Simulation summary

Task: estimate the r2SCAN meta-GGA result for Ga₃AlN₄ (gallium aluminum nitride) (space group #8).
Answer: bulk elastic modulus 201 GPa

Q: What does r2SCAN meta-GGA give for SrMgAuSi2 (space group I-4m2)?
A: The bulk elastic modulus is 74 GPa.